DFT results

Ca2AgIn3 [Pmm2] | r2SCAN | compression modulus: 45 GPa
Y3Cu4Zn2 [Amm2, No. 38] | r2SCAN | compression modulus: 86 GPa
Sr3Pd7In2 [R-3m] | r2SCAN | compression modulus: 87 GPa
Fe2Se3S [Pm] | r2SCAN | compression modulus: 131 GPa